Computed values

GeSn3O8 in P2/m, no. 10 | PBEsol+U | unit cell volume 138.7 Å³ | number of atoms in the cell 12
NiZrS2 in P3m1, no. 156 | HSE06 hybrid DFT | unit-cell volume (Z = 1) 67.64 Å³ | volume per atom 16.91 Å³
CdHg2Te3 in P3m1, no. 156 | MACE-MPA-0+D3(BJ) (machine-learned potential) | unit-cell volume (6 atoms) 211.6 Å³ | volume per atom 35.26 Å³
Hf4FeCuP2 in Pm, no. 6 | r2SCAN meta-GGA | unit cell volume (8 atoms) 129.7 Å³ | volume per atom 16.21 Å³
CeNi2Si2 in I4/mmm | SevenNet-0 (machine-learned potential) | volume of the unit cell 154.8 Å³ | number of atoms in the cell 10
Zn4Al in C2/m, no. 12 | DFT (PBEsol) | cell volume 147.3 Å³ | number of atoms in the cell 10
RuAl2 in P4/mmm, no. 123 | MACE-MPA-0 (machine-learned potential) | unit cell volume 50.34 Å³ | number of formula units Z 1
Cu3Rh4O8 in C2/m | r2SCAN meta-GGA | unit-cell volume 372.0 Å³ | number of formula units Z 2
BeZnTe2 in Cm, no. 8 | HSE06 hybrid DFT | unit-cell volume 407.7 Å³ | number of formula units Z 4 | volume per atom 25.48 Å³
CuNi2O3 in C2/m | r2SCAN meta-GGA | volume of the conventional unit cell 223.2 Å³ | number of formula units Z 4
Sc5NiSi2 in Amm2, no. 38 | r2SCAN meta-GGA | volume of the conventional unit cell (32 atoms) 620.2 Å³
AcPo in Fm-3m, no. 225 | DFT (PBE) | unit cell volume (8 atoms) 323.3 Å³
LaPdGa2Si in Imm2 | SevenNet-0 (machine-learned potential) | unit-cell volume 195.4 Å³ | number of atoms in the cell 10
Mg2RuPdZn in Imm2, no. 44 | DFT (PBEsol) | unit cell volume (Z = 2) 166.3 Å³ | volume per atom 16.63 Å³
Ta2PdSe2S4 in C2/m | r²SCAN+rVV10 | cell volume V (Z = 2) 373.1 Å³ | volume per atom 20.73 Å³
MgMnRh2 in Fm-3m, no. 225 | r2SCAN meta-GGA | conventional cell volume 227.4 Å³ | number of atoms in the cell 16